With PW91, we obtain for MoReTe₄ [No. 187] (remark: another spin order may be lower) a net moment of 0.70 μB/formula unit. Calculations on BaRu2Sb2 [I4/mmm] with r2SCAN+rVV10 yield a net moment of 0.00 μB/formula unit. With r2SCAN+U, we obtain for ScAlV2O6 [P1] a net moment of 4.0 μB/formula unit. Calculations on ThOsIrP₂ [No. 129] with DFT-r2SCAN yield a net moment of 0.00 μB/formula unit.